* triclinic C$_{4}$H$_{8}$Li$_{2}$O$_{8}$ in P$\bar{1}$: r2SCAN+rVV10 vibrational entropy at 50 K 18 J/(mol K), vibrational entropy at 100 K 62 J/(mol K), vibrational entropy at 200 K 154 J/(mol K), vibrational entropy at 298 K 240 J/(mol K), vibrational entropy at 600 K 455 J/(mol K), vibrational entropy at 1000 K 664 J/(mol K)